Simulation summary

[SevenNet-l3i5 (machine-learned potential)] Ca₂GeSe₄ (Cmmm, no. 65): B0 = 40 GPa
[DFT (r2SCAN)] USn₃ (Pm3̄m, no. 221): B0 = 65 GPa
[SevenNet-l3i5 (machine-learned potential)] YCo₂NiGa₄ (R3̄m, no. 166): B0 = 108 GPa
[DFT (LDA)] rutile TiO₂ (P4₂/mnm, no. 136): B0 = 246 GPa [lab value: bulk modulus 213.6 GPa (rutile, single crystal, 298 K, isothermal, ultrasonic)]
[r2SCAN+rVV10] C6H4ClOTl (I-4): B0 = 13 GPa
[DFT (r2SCAN)] NbO₂ (C2, no. 5): B0 = 149 GPa [lab value: NbO2 (I41/a): bulk modulus 235 GPa]
[DFT (r2SCAN)] Rh₃InAl₂ (P4/mmm, no. 123): B0 = 195 GPa
[r2SCAN+U] AgNi₂CoF₈ (Cmmm, no. 65): B0 = 112 GPa
[r2SCAN+rVV10] La₆Bi₂ON (Fm3̄m, no. 225): B0 = 77 GPa
[DFT (r2SCAN)] SrCaSi (Pnma): B0 = 37 GPa
[DFT (r2SCAN)] Cu9Zn2Ge (P4/mmm): B0 = 148 GPa
[DFT (r2SCAN)] calcite CaCO₃ (R3̄c, no. 167): B0 = 83 GPa [lab value: bulk modulus 74.7 GPa (adiabatic)]
[DFT (r2SCAN)] CaSe (P6₃/mmc, no. 194): B0 = 51 GPa [lab value: CaSe (Fm-3m): bulk modulus 51 GPa]
[DFT (r2SCAN)] BaLa₄Si₃O₁₃ (P6₃, no. 173): B0 = 121 GPa
[DFT (r2SCAN)] Ca3NCl3 (P21/m): B0 = 36 GPa
[DFT (r2SCAN)] Ta₂Pt₃S₈ (Pbam, no. 55): B0 = 34 GPa
[DFT (r2SCAN)] CrNi₆Ag (P4/mmm, no. 123): B0 = 183 GPa
[DFT (r2SCAN)] Ba₆N₃Br₂F (C2/m, no. 12): B0 = 43 GPa
[DFT (r2SCAN)] Na₃AlS₃ (P2₁/c, no. 14): B0 = 29 GPa
[r2SCAN+rVV10] Ba2Sc2Ge2O (I4/mmm): B0 = 45 GPa
[PBE+D3] rutile FeF₂ (P4₂/mnm, no. 136) (remark: D3 may have made this false): B0 = 100 GPa [lab value: bulk modulus 100 GPa (rutile, single crystal, 298 K, isothermal, high-pressure X-ray diffraction)]
[r2SCAN+rVV10] ZrTe₂ (C2/m, no. 12): B0 = 65 GPa
[DFT (r2SCAN)] MnRh₃As₄ (Pm, no. 6): B0 = 119 GPa
[DFT (r2SCAN)] TlLaS₂ (R3̄m, no. 166): B0 = 44 GPa
[DFT (r2SCAN)] FePt₃Cu₂ (Cmmm, no. 65): B0 = 215 GPa
[DFT (r2SCAN)] TiAuIn₂ (P4/mmm, no. 123): B0 = 97 GPa
[DFT (r2SCAN)] PdBiAs₂ (C2/m, no. 12): B0 = 77 GPa
[r2SCAN+U] ZnNi₄O₅ (C2/m, no. 12): B0 = 209 GPa
[DFT (r2SCAN)] Co₄ZnGa₅ (P4/mmm, no. 123): B0 = 148 GPa
[DFT (r2SCAN)] Ta2Ir6C (Fm-3m): B0 = 331 GPa
[DFT (r2SCAN)] cubic double perovskite Sr₂CdWO₆ (Fm3̄m, no. 225): B0 = 141 GPa
[r2SCAN+rVV10] C₃₄H₂₄N₆O₁₀Zn₂ (P1̄, no. 2): B0 = 18 GPa